Computed values

crystal	space group	theory	unscreened Drude plasma energy [eV]	smallest principal value of unscreened ħω_p [eV]	energy of the lowest-lying plasmon [eV]	Q_LSP (−ε′/ε″) at 633 nm	solar absorptivity of the opaque material [%]	daylight transmittance of a 10 nm film [%]
Ca2AgAu4Si3 (calcium silver gold silicide)	P-4m2, No. 115	r2SCAN	5.11	4.75	12.60	0.43	38	33